Computed values

| crystal | symmetry | theory | remark | result |
|---|---|---|---|---|
| Zr₆SiP₂ | P6̄2m | DFT-r2SCAN | - | cell volume V (Z = 1) 171.5 Å³ |
| Cu₇Al | P2/m | GFN1-xTB (tight binding) | doubtful: it relaxed to a cell whose proportions differ from the given one's by over 8% | cell volume V 117.0 Å³; number of formula units Z 1 |